Q: What does r2SCAN+rVV10 with HSE06 band edges give for P31c Si3N4(10-10) on P-4m2 HgCdTe2(100) [zincblende (110)]?
A: The valence offset (film less substrate) is -1.55 eV and the conduction offset (film less substrate) is 4.16 eV.